* Cu2MgP2S6 [R3]: derived from HSE06, and from the study of doping limits (r2SCAN+rVV10, against HSE06's band edges) energy difference between the n-type and p-type doping limits 1.34 eV